First-principles data

[PBE+U] Ni₂MgO₃ (P3̄m1) (remark: other calculations of this phase find no net moment): magnetic moment = 4.00 μB/formula unit
[r2SCAN+U] NiCu₂O₃ (Pmmn): total spin moment = 0.00 μB/formula unit